Computed values

PBEsol run on PtPdGeSi (space group P21/m) finished: unit-cell volume = 122.8 Å³, number of formula units Z = 2
r2SCAN+rVV10 run on Ag2TiOF4 (space group Pnma) finished: cell volume (32 atoms) = 413.4 Å³, volume per atom = 12.92 Å³